YAlN2 (space group C2) was studied in DFT (PBEsol), where its cell volume V (24 atoms) equals 328.0 Å³ and its volume per atom equals 13.67 Å³.
intermetallic ScTaPt₂ (space group Amm2, #38) was studied in DFT (PBEsol), where its unit cell volume (Z = 2) equals 134.2 Å³ and its volume per atom equals 16.78 Å³.
Ti3Ga (space group I4/mmm) was studied in r2SCAN+D3(BJ)-ATM, where its unit cell volume equals 128.2 Å³ and its number of formula units Z equals 2.
Ag₅Co₃F₁₄ (silver cobalt fluoride) (space group R-3m, #166) was studied in r2SCAN meta-GGA, where its volume of the unit cell (hexagonal axes, Z = 3) equals 892.3 Å³.